Simulation summary

crystal  symmetry  case  method  remark  result
SiC  -  Sb migration by the vacancy mechanism, 3C, on Si's site, paired with a vacancy of Si, charge +1, unpaired electrons: 2  RPA+ on r2SCAN's orbitals  r2SCAN's gap at that k-point is only 0.49 eV in one structure, and the RPA is unsure at small gaps; The program warned of lost_moment; this method missed its lab check  barrier to long-range migration in 3D 6.36 eV
bixbyite Y₂O₃  -  zinc–vacancy pair moving on the yttrium sublattice, q = -4  HSE06  The guest and the vacancy have formal charges of one sign, so they may repel, and be kept together only by the definition  E_mig for 3D diffusion 2.50 eV
wurtzite ZnO  -  Kᵢ diffusion, q = +1  HSE06  this method missed its lab check  activation energy for migration in the (0 0 1) plane 0.35 eV
Ba₄HfO₆  R-3c, No. 167  barium vacancy (V_{Ba}) diffusion, ion charge: 2, path: the easiest  HSE06 on a learned potential's paths  -  E_mig 1.77 eV
wurtzite GaN  -  Naᵢ diffusion, q = +1  HSE06  this method missed its lab check  barrier height for migration in the [0 0 1] direction 2.50 eV
ZnSe  F-43m  B migration by the interstitial mechanism, zinc-blende, charge +1  r2SCAN  -  E_mig for 3D diffusion 0.58 eV
BaSc₂(SeO₃)₄  P-1, No. 2  barium vacancy (V_{Ba}) diffusion, ion charge: 2, path: the easiest  HSE06 on a learned potential's paths  -  E_mig 0.91 eV
rutile SnO₂  -  Niᵢ diffusion, q = +2, unpaired electrons: 2  r2SCAN  By the program's test, r2SCAN's top is a crossing of two electronic states, and not a smooth saddle  ΔE_m ([0 0 1] direction) 0.88 eV; E_m (3D, upper bound) 2.26 eV
LiTaO3  -  H migration by the interstitial mechanism, rhombohedral, charge +1  HSE06  this method missed its lab check  barrier height for migration in the [1 -1 -1] direction 0.54 eV
MoS2  -  Fe migration by the interstitial mechanism, bulk 2H, charge 0, unpaired electrons: 2  CCSD(T) embedded in RPA+  By the program's test, r2SCAN's top is a crossing of two electronic states, and not a smooth saddle; In r2SCAN, at the highest saddle, 1.0 electrons are in levels that lie above the host's conduction edge or under 0.15 eV below it, so they may be the host's, and the defect may not hold this charge there; In earlier runs, with structures that HSE06 relaxed itself, its barrier was 0.41 eV, so r2SCAN's may not suit this or the later methods; HSE06's gap at that k-point is only 0.38 eV in one structure, and the RPA is unsure at small gaps; The program warned of gap_may_close; The region's orbitals weren't clearly set apart from the rest in both structures, so the two regions may not be alike; It changes RPA+ by unusually much, and no larger region or basis confirmed that; The program warned of embedding_open_shell_cut and gap_may_close; this method missed its lab check  activation energy for migration in the (0 0 1) plane 0.74 eV
zinc-blende BAs  -  Moᵢ diffusion, q = 0  RPA+ on HSE06's orbitals  In r2SCAN the search met a form with two or more host atoms on other elements' sites, 2.7 eV under the path's top; r2SCAN's value in the smaller cell, where this and the later corrections are taken, differs from the larger cell's by 0.26 eV; this method missed its lab check  barrier to long-range migration in 3D 3.61 eV
zinc-blende GaP  -  Asᵢ diffusion, q = +1  HSE06  -  E_mig for 3D diffusion 0.89 eV